Q: What does DFT (PBEsol) give for AgCuC2 (C2/m)?
A: The mean distance from the C site to its 2 nearest neighbours is 1.971 Å.